DFT results

Li6CSe (space group P-6m2) was studied in MACE-MPA-0 (machine-learned potential), where its unit cell volume equals 104.1 Å³ and its number of atoms in the cell equals 8.

Within r²SCAN, intermetallic Sc3TiIn4 (space group I4/mmm) is found to have a cell volume V of 344.3 Å³, a number of atoms in the cell of 16 and a volume per atom of 21.52 Å³.

Sc4PTeS2 (space group Imma) was studied in r²SCAN, where its volume of the unit cell (32 atoms) equals 649.5 Å³.

Within r²SCAN, the yttrium scandium telluride YScTe3 (space group P2_1/m) is found to have a unit cell volume of 333.2 Å³ and a number of atoms in the cell of 10.